PBEsol predicts that tetragonal AsNb (I41md) (-2.4% biaxial strain parallel to (100)) has a lowest optical phonon at the zone centre (negative if imaginary) of 151.9 cm⁻¹.
PET-MAD-S 1.6 (machine-learned potential) predicts that FrCdCl3 (P63/mmc) has a lowest optical phonon at the zone centre (negative if imaginary) of 23.28 cm⁻¹.
PBEsol predicts that triclinic AlCaGa3O7 (P1) (under uniaxial strain of +2% in the [010] direction, other dimensions fixed) has a lowest optical phonon at the zone centre (negative if imaginary) of 82.93 cm⁻¹.
LDA gives orthorhombic O2S (Aea2) (pressure: 2 GPa) a lowest optical phonon at the zone centre (negative if imaginary) of 84.77 cm⁻¹.